Simulation summary

crystal & system & theory & remark & standard deviation over sites of the transition level above valence band (+3/+2) [eV] & standard deviation over sites of the transition level above valence band (+2/+1) [eV] & standard deviation over sites of the transition level above valence band (+1/0) [eV] & standard deviation over sites of the transition level above valence band (0/-1) [eV] \\
\hline
amorphous Al2O3 & Re on Al's site & HSE06 & this method failed its lab check; a learned potential made the glass & 0.47 & 0.42 & 0.22 & 0.57 \\